{"compound": "C1 Ca2 P1 Y1", "space_group": "No. 123", "method": "r²SCAN", "unit cell volume (5 atoms) [Å³]": 111.7}